First-principles data

GaIn₂Ti₉ (space group No. 123) by DFT (r2SCAN) → plasma frequency 2.86 eV, rms Fermi velocity 3.02 ×10⁵ m/s, resistivity times mean free path 19.5 ×10⁻¹⁶ Ω m², lowest plasma frequency 2.61 eV, highest plasma frequency 2.98 eV, resistivity times mean free path along best axis 17.8 ×10⁻¹⁶ Ω m²
ZnAuZrHf (space group No. 38) by DFT (r2SCAN) → plasma frequency 3.80 eV, rms Fermi velocity 3.58 ×10⁵ m/s, resistivity times mean free path 12.9 ×10⁻¹⁶ Ω m², lowest plasma frequency 2.55 eV, highest plasma frequency 4.33 eV, resistivity times mean free path along best axis 9.50 ×10⁻¹⁶ Ω m²
TiMnRh6 (space group P4/mmm) by DFT (r2SCAN) → plasma frequency 4.18 eV, rms Fermi velocity 3.31 ×10⁵ m/s, resistivity times mean free path 10.3 ×10⁻¹⁶ Ω m², lowest plasma frequency 4.08 eV, highest plasma frequency 4.37 eV, resistivity times mean free path along best axis 9.37 ×10⁻¹⁶ Ω m²
HfPt9Zn2 (space group P4/mmm) by DFT (r2SCAN) → plasma frequency 4.47 eV, rms Fermi velocity 4.10 ×10⁵ m/s, resistivity times mean free path 11.0 ×10⁻¹⁶ Ω m², lowest plasma frequency 3.34 eV, highest plasma frequency 4.94 eV, resistivity times mean free path along best axis 9.00 ×10⁻¹⁶ Ω m²
Sr4Ti4O11 (space group Pmm2) by r2SCAN+U → plasma frequency 1.90 eV, rms Fermi velocity 2.86 ×10⁵ m/s, resistivity times mean free path 40.5 ×10⁻¹⁶ Ω m², lowest plasma frequency 1.70 eV, highest plasma frequency 2.01 eV, resistivity times mean free path along best axis 38.5 ×10⁻¹⁶ Ω m²
Ga₄Au₄Ba₃ (space group No. 71) by DFT (r2SCAN) → plasma frequency 3.56 eV, rms Fermi velocity 4.43 ×10⁵ m/s, resistivity times mean free path 18.8 ×10⁻¹⁶ Ω m², lowest plasma frequency 2.49 eV, highest plasma frequency 4.04 eV, resistivity times mean free path along best axis 14.8 ×10⁻¹⁶ Ω m²
ScNi15Zn4 (space group P4/mmm) by DFT (r2SCAN) → plasma frequency 3.78 eV, rms Fermi velocity 3.11 ×10⁵ m/s, resistivity times mean free path 12.9 ×10⁻¹⁶ Ω m², lowest plasma frequency 2.73 eV, highest plasma frequency 4.21 eV, resistivity times mean free path along best axis 10.3 ×10⁻¹⁶ Ω m²
ZnYSi (space group No. 109) by DFT (r2SCAN) → plasma frequency 4.23 eV, rms Fermi velocity 6.05 ×10⁵ m/s, resistivity times mean free path 17.0 ×10⁻¹⁶ Ω m², lowest plasma frequency 4.21 eV, highest plasma frequency 4.23 eV, resistivity times mean free path along best axis 16.7 ×10⁻¹⁶ Ω m²
Ca2Au6In (space group P-3m1) by DFT (r2SCAN) → plasma frequency 4.99 eV, rms Fermi velocity 8.35 ×10⁵ m/s, resistivity times mean free path 17.8 ×10⁻¹⁶ Ω m², lowest plasma frequency 3.53 eV, highest plasma frequency 5.58 eV, resistivity times mean free path along best axis 14.9 ×10⁻¹⁶ Ω m²
In₃PdNi₂Y₃ (space group No. 189) by DFT (r2SCAN) → plasma frequency 3.82 eV, rms Fermi velocity 3.62 ×10⁵ m/s, resistivity times mean free path 14.9 ×10⁻¹⁶ Ω m², lowest plasma frequency 3.06 eV, highest plasma frequency 5.00 eV, resistivity times mean free path along best axis 8.91 ×10⁻¹⁶ Ω m²
Sn₂Ba₂Sb₃ (space group No. 12) by r2SCAN+rVV10 → plasma frequency 2.05 eV, rms Fermi velocity 5.33 ×10⁵ m/s, resistivity times mean free path 66.2 ×10⁻¹⁶ Ω m², lowest plasma frequency 1.11 eV, highest plasma frequency 3.10 eV, resistivity times mean free path along best axis 30.8 ×10⁻¹⁶ Ω m²
NiMnLiGe (space group No. 216) by DFT (r2SCAN) → plasma frequency 5.33 eV, rms Fermi velocity 8.88 ×10⁵ m/s, resistivity times mean free path 15.4 ×10⁻¹⁶ Ω m², spin polarisation of current 100 %
PdLa₂N (space group No. 63) by DFT (r2SCAN) → plasma frequency 3.53 eV, rms Fermi velocity 4.53 ×10⁵ m/s, resistivity times mean free path 19.1 ×10⁻¹⁶ Ω m², lowest plasma frequency 1.77 eV, highest plasma frequency 4.55 eV, resistivity times mean free path along best axis 12.1 ×10⁻¹⁶ Ω m²
Al₃Ru₄Sc₂ (space group No. 164) by DFT (r2SCAN) → plasma frequency 2.75 eV, rms Fermi velocity 3.16 ×10⁵ m/s, resistivity times mean free path 22.6 ×10⁻¹⁶ Ω m², lowest plasma frequency 2.74 eV, highest plasma frequency 2.76 eV, resistivity times mean free path along best axis 22.2 ×10⁻¹⁶ Ω m²
Zn₅Sr (space group No. 191) by DFT (r2SCAN) → plasma frequency 5.75 eV, rms Fermi velocity 8.34 ×10⁵ m/s, resistivity times mean free path 13.3 ×10⁻¹⁶ Ω m², lowest plasma frequency 5.36 eV, highest plasma frequency 6.47 eV, resistivity times mean free path along best axis 11.4 ×10⁻¹⁶ Ω m²
Al₂VTi₂ (space group No. 38) by DFT (r2SCAN) → plasma frequency 2.91 eV, rms Fermi velocity 3.11 ×10⁵ m/s, resistivity times mean free path 18.9 ×10⁻¹⁶ Ω m², lowest plasma frequency 1.99 eV, highest plasma frequency 3.52 eV, resistivity times mean free path along best axis 12.9 ×10⁻¹⁶ Ω m²
AgMg₇ (space group No. 225) by DFT (r2SCAN) → plasma frequency 7.40 eV, rms Fermi velocity 10.2 ×10⁵ m/s, resistivity times mean free path 9.73 ×10⁻¹⁶ Ω m²
In₃Rh₂Sc₂ (space group No. 12) by DFT (r2SCAN) → plasma frequency 3.77 eV, rms Fermi velocity 4.79 ×10⁵ m/s, resistivity times mean free path 17.9 ×10⁻¹⁶ Ω m², lowest plasma frequency 3.18 eV, highest plasma frequency 4.06 eV, resistivity times mean free path along best axis 15.0 ×10⁻¹⁶ Ω m²
Zn₃Au₅ (space group No. 71) by DFT (r2SCAN) → plasma frequency 7.95 eV, rms Fermi velocity 12.1 ×10⁵ m/s, resistivity times mean free path 9.68 ×10⁻¹⁶ Ω m², lowest plasma frequency 7.65 eV, highest plasma frequency 8.10 eV, resistivity times mean free path along best axis 9.09 ×10⁻¹⁶ Ω m²
Ga₈Rh₃Sr₃ (space group No. 71) by DFT (r2SCAN) → plasma frequency 3.04 eV, rms Fermi velocity 3.63 ×10⁵ m/s, resistivity times mean free path 21.7 ×10⁻¹⁶ Ω m², lowest plasma frequency 2.68 eV, highest plasma frequency 3.49 eV, resistivity times mean free path along best axis 15.6 ×10⁻¹⁶ Ω m²
NaTl2 (space group I4/mmm) by DFT (r2SCAN) → plasma frequency 5.63 eV, rms Fermi velocity 9.77 ×10⁵ m/s, resistivity times mean free path 16.5 ×10⁻¹⁶ Ω m², lowest plasma frequency 5.06 eV, highest plasma frequency 5.90 eV, resistivity times mean free path along best axis 15.3 ×10⁻¹⁶ Ω m²
La₈P₃Te₄Se (space group No. 166) by r2SCAN+rVV10 → plasma frequency 2.75 eV, rms Fermi velocity 4.64 ×10⁵ m/s, resistivity times mean free path 32.5 ×10⁻¹⁶ Ω m², lowest plasma frequency 2.11 eV, highest plasma frequency 3.03 eV, resistivity times mean free path along best axis 27.7 ×10⁻¹⁶ Ω m²
YRh2Ga3 (space group P6/mmm) by DFT (r2SCAN) → plasma frequency 4.40 eV, rms Fermi velocity 4.65 ×10⁵ m/s, resistivity times mean free path 13.8 ×10⁻¹⁶ Ω m², lowest plasma frequency 3.56 eV, highest plasma frequency 5.74 eV, resistivity times mean free path along best axis 9.00 ×10⁻¹⁶ Ω m²
Ag₃Mg₉Ca (space group No. 12) by DFT (r2SCAN) → plasma frequency 5.08 eV, rms Fermi velocity 6.80 ×10⁵ m/s, resistivity times mean free path 14.3 ×10⁻¹⁶ Ω m², lowest plasma frequency 4.93 eV, highest plasma frequency 5.23 eV, resistivity times mean free path along best axis 13.5 ×10⁻¹⁶ Ω m²
Ti4AuGeC2 (space group P-6m2) by DFT (r2SCAN) → plasma frequency 3.03 eV, rms Fermi velocity 2.72 ×10⁵ m/s, resistivity times mean free path 17.3 ×10⁻¹⁶ Ω m², lowest plasma frequency 2.57 eV, highest plasma frequency 3.24 eV, resistivity times mean free path along best axis 16.0 ×10⁻¹⁶ Ω m²
Al₃Mg₂Si₂ (space group No. 12) by DFT (r2SCAN) → plasma frequency 6.42 eV, rms Fermi velocity 9.57 ×10⁵ m/s, resistivity times mean free path 12.0 ×10⁻¹⁶ Ω m², lowest plasma frequency 5.06 eV, highest plasma frequency 7.04 eV, resistivity times mean free path along best axis 10.2 ×10⁻¹⁶ Ω m²
RbAgPuSeS2 (space group P21/m) by r2SCAN+rVV10 → plasma frequency 0.51 eV, rms Fermi velocity 0.95 ×10⁵ m/s, resistivity times mean free path 220 ×10⁻¹⁶ Ω m², lowest plasma frequency 0.08 eV, highest plasma frequency 0.80 eV, resistivity times mean free path along best axis 110 ×10⁻¹⁶ Ω m²
RhCaSr₃ (space group No. 46) by DFT (r2SCAN) → plasma frequency 2.37 eV, rms Fermi velocity 3.88 ×10⁵ m/s, resistivity times mean free path 35.2 ×10⁻¹⁶ Ω m², lowest plasma frequency 2.33 eV, highest plasma frequency 2.44 eV, resistivity times mean free path along best axis 33.3 ×10⁻¹⁶ Ω m²
AlMnCrC (space group No. 164) by DFT (r2SCAN) → plasma frequency 3.04 eV, rms Fermi velocity 3.10 ×10⁵ m/s, resistivity times mean free path 17.8 ×10⁻¹⁶ Ω m², lowest plasma frequency 1.04 eV, highest plasma frequency 3.65 eV, resistivity times mean free path along best axis 12.4 ×10⁻¹⁶ Ω m²
SnLa₅ (space group No. 65) by DFT (r2SCAN) → plasma frequency 3.43 eV, rms Fermi velocity 3.59 ×10⁵ m/s, resistivity times mean free path 15.8 ×10⁻¹⁶ Ω m², lowest plasma frequency 3.08 eV, highest plasma frequency 3.69 eV, resistivity times mean free path along best axis 13.8 ×10⁻¹⁶ Ω m²
Pt₅Rh₂Ti (space group No. 55) by DFT (r2SCAN) → plasma frequency 3.64 eV, rms Fermi velocity 2.89 ×10⁵ m/s, resistivity times mean free path 12.0 ×10⁻¹⁶ Ω m², lowest plasma frequency 2.71 eV, highest plasma frequency 4.58 eV, resistivity times mean free path along best axis 8.22 ×10⁻¹⁶ Ω m²
RuV₈Nb₃ (space group No. 160) by DFT (r2SCAN) → plasma frequency 3.46 eV, rms Fermi velocity 3.48 ×10⁵ m/s, resistivity times mean free path 15.5 ×10⁻¹⁶ Ω m²